First-principles data

r2SCAN run on YMg5Ag6 (P2/m, no. 10) finished: ε2 at 3 eV excluding the intraband (Drude) term = 5.6, ε2 at 5 eV excluding the intraband (Drude) term = 3.7
r2SCAN run on CaYAu6 (C2/m, no. 12) finished: ε2 at 3 eV excluding the intraband (Drude) term = 5.8, ε2 at 5 eV excluding the intraband (Drude) term = 6.1
r2SCAN run on Ti3WN4 (Pm-3m, no. 221) finished: ε2 at 0.5 eV excluding the intraband (Drude) term = 49, ε2 at 0.75 eV excluding the intraband (Drude) term = 26, ε2 at 1 eV excluding the intraband (Drude) term = 15, ε2 at 1.25 eV excluding the intraband (Drude) term = 12, ε2 at 1.5 eV excluding the intraband (Drude) term = 7.7, ε2 at 2 eV excluding the intraband (Drude) term = 3.0
r2SCAN run on Co3AlSi5 (C2/c, no. 15) finished: ε2 at 0.5 eV excluding the intraband (Drude) term = 78, ε2 at 0.75 eV excluding the intraband (Drude) term = 32, ε2 at 1 eV excluding the intraband (Drude) term = 14, ε2 at 1.25 eV excluding the intraband (Drude) term = 7.3, ε2 at 1.5 eV excluding the intraband (Drude) term = 7.4, ε2 at 2 eV excluding the intraband (Drude) term = 6.0
r2SCAN run on La2Cu2GeSi (P-6m2, no. 187) finished: ε2 at 3 eV excluding the intraband (Drude) term = 12, ε2 at 5 eV excluding the intraband (Drude) term = 9.6
r2SCAN run on TiZn2Ga (P4/mmm, no. 123) finished: ε2 at 0.5 eV excluding the intraband (Drude) term = 21, ε2 at 0.75 eV excluding the intraband (Drude) term = 21, ε2 at 1 eV excluding the intraband (Drude) term = 21, ε2 at 1.25 eV excluding the intraband (Drude) term = 17, ε2 at 1.5 eV excluding the intraband (Drude) term = 16, ε2 at 2 eV excluding the intraband (Drude) term = 18
r2SCAN run on CaMg4Ir (Pmma) finished: ε2 at 0.5 eV excluding the intraband (Drude) term = 99, ε2 at 0.75 eV excluding the intraband (Drude) term = 55, ε2 at 1 eV excluding the intraband (Drude) term = 37, ε2 at 1.25 eV excluding the intraband (Drude) term = 28, ε2 at 1.5 eV excluding the intraband (Drude) term = 19, ε2 at 2 eV excluding the intraband (Drude) term = 10
r2SCAN run on YCo2Si2 (I4/mmm, no. 139) finished: ε2 at 3 eV excluding the intraband (Drude) term = 12, ε2 at 5 eV excluding the intraband (Drude) term = 7.1
r2SCAN run on Sr2Pt4ZnSb3 (P-4m2) finished: ε2 at 3 eV excluding the intraband (Drude) term = 7.4, ε2 at 5 eV excluding the intraband (Drude) term = 6.4
r2SCAN run on Ir3PtB3 (R-3, no. 148) finished: ε2 at 0.5 eV excluding the intraband (Drude) term = 79, ε2 at 0.75 eV excluding the intraband (Drude) term = 60, ε2 at 1 eV excluding the intraband (Drude) term = 51, ε2 at 1.25 eV excluding the intraband (Drude) term = 41, ε2 at 1.5 eV excluding the intraband (Drude) term = 29, ε2 at 2 eV excluding the intraband (Drude) term = 20
r2SCAN run on Mg5In2Al (I4/mmm, no. 139) finished: ε2 at 0.5 eV excluding the intraband (Drude) term = 111, ε2 at 0.75 eV excluding the intraband (Drude) term = 64, ε2 at 1 eV excluding the intraband (Drude) term = 33, ε2 at 1.25 eV excluding the intraband (Drude) term = 47, ε2 at 1.5 eV excluding the intraband (Drude) term = 46, ε2 at 2 eV excluding the intraband (Drude) term = 19
r2SCAN+rVV10 run on FrPtP (P21/c) finished: ε2 at 3 eV excluding the intraband (Drude) term = 6.2, ε2 at 5 eV excluding the intraband (Drude) term = 5.3